Calculated properties

## Bi (0001) (R3̄m)/YMg (100) (Pm3̄m) junction
r2SCAN+rVV10 results
work of separation: 1.91 J/m²
shortest distance across: 2.97 Å
contact potential: 1.03 eV

## K₂Te (111) (Fm3̄m)/Ba₃As₂O₈ (0001) (R3̄m) junction
r2SCAN+rVV10 results
work of separation: 0.734 J/m²
shortest distance across: 2.81 Å
interface dipole: 1.01 eV

## Fm-3m Ar(100) on R-3m B6O(01-12)
r2SCAN+rVV10 results
work of separation: 0.129 J/m²
shortest distance across: 3.55 Å
interface dipole: -0.100 eV

## Fd-3m ZrMo2(100) on I-42d MgSiAs2(101)
r2SCAN+rVV10 results
remark: this method failed a lab check: work of separation
work of separation: 3.29 J/m²

## R-3m RbNdS2(0001) on P63mc InN(0001)A
r2SCAN+rVV10 results
work of separation: 0.41 J/m²
shortest distance across: 2.79 Å
interface dipole: -2.41 eV

## GeTe (112̄0) (R3m)/MgS (100) (Fm3̄m) junction
r2SCAN+rVV10 results
work of separation: 0.34 J/m²
shortest distance across: 3.11 Å
interface dipole: 0.13 eV

## PtSe₂ (0001) (P3̄m1)/ZnS (101̄0) (P6₃mc) [4H polytype] junction, fit 3
r2SCAN+rVV10 results
remark: this method failed a lab check: work of separation
work of separation: 0.400 J/m²

## PtCoO₂ (112̄0) (R3̄m)/ZrSiO₄ (110) (I4₁/amd) junction
r2SCAN+rVV10 results
remark: this method failed a lab check: work of separation
work of separation: 0.89 J/m²

## Ir (111)/Al₂O₃ (011̄2) (corundum type)
r2SCAN+rVV10 results
remark: this method failed a lab check: a work of adhesion's change between two substrates
work of separation: 1.38 J/m²
work of adhesion (at most twice the metal's surface energy): 1.38 J/m²
contact angle: 122 degrees

## R-3c AlF3(10-14) on Fd-3m Ge(110)
r2SCAN+rVV10 results
work of separation: 0.607 J/m²
shortest distance across: 2.10 Å
interface dipole: 2.15 eV

## AgGaS₂ (103) (I4̄2d)/AgInS₂ (103) (I4̄2d) junction
r2SCAN+rVV10 results
work of separation: 1.47 J/m²
shortest distance across: 2.28 Å
interface dipole: -0.38 eV

## AgInS₂ (110) (I4̄2d)/AgGaSe₂ (110) (I4̄2d) junction, fit 3
r2SCAN+rVV10 results
work of separation: 0.51 J/m²
shortest distance across: 2.35 Å
interface dipole: -0.09 eV